| crystal | theory | remark | undoped conductivity over relaxation time (600 K) [×10¹⁸ per Ω m s] | undoped conductivity over relaxation time (900 K) [×10¹⁸ per Ω m s] |
|---|---|---|---|---|
| 2H-MoSeS | r²SCAN+SOC | The undoped crystal's own electrons and holes change the coefficient by 10 μV/K or more up to 10¹⁸ per cm³ at 900 K, and the second set's often at heavier doping and lower temperature too. Those values hang on the gap, and on giving electrons and holes the same relaxation time. r2SCAN usually makes a gap too narrow. HSE06 gives these bands a gap of 1.35 eV | 0.00098 | 0.038 |